Calculated properties

- orthorhombic Y₂Al₂Ge in Cmcm: r2SCAN meta-GGA imaginary dielectric function ε_2 (interband only) at 0.5 eV 29, imaginary dielectric function ε_2 (interband only) at 0.75 eV 30, imaginary dielectric function ε_2 (interband only) at 1 eV 23, imaginary dielectric function ε_2 (interband only) at 1.25 eV 15, imaginary dielectric function ε_2 (interband only) at 1.5 eV 17, imaginary dielectric function ε_2 (interband only) at 2 eV 16
- cubic Zn₄SeS₃ in P4̄3m: GW (G₀W₀@r²SCAN) computed lowest direct bandgap 3.35 eV, Z(VBM) 0.78, CBM quasiparticle weight Z 0.81, computed E_g (with SOC) 3.30 eV, computed min. direct gap (incl. SOC) 3.30 eV